Computed values

compound; symmetry; functional; remark; result
monoclinic VCrCaNaO4; No. 10; r²SCAN; -; "volume of the unit cell 86.56 Å³; number of formula units Z 1; volume per atom 10.82 Å³"
fluorite-type TbO2; -; PET-OMat (a learned potential that was trained on PBE), at its own relaxed structure and not DFT's; in space group I4/mmm; "unit-cell volume 163.3 Å³; number of formula units Z 4"
orthorhombic In4GeO4; No. 36; r²SCAN; -; "cell volume 798.2 Å³; number of formula units Z 4"
rhombohedral BiSb3Te6; No. 160; PBE+D3(BJ); -; unit cell volume (hexagonal axes, Z = 3) 958.0 Å³
Mn3Sn; Pm-3m; LDA; not the ground state; volume of the unit cell (Z = 1) 51.01 Å³
MnP-type NiSi; No. 62; PET-OMat-S (machine-learned potential); -; "unit cell volume 96.92 Å³; number of atoms in the cell 8"
orthorhombic GaPd2La; No. 63; GGA-PBE; -; "cell volume V 323.4 Å³; number of atoms in the cell 16"
orthorhombic LaTeCl; No. 62; HSE06+D3; -; "unit cell volume (12 atoms) 323.6 Å³; volume per atom 26.97 Å³"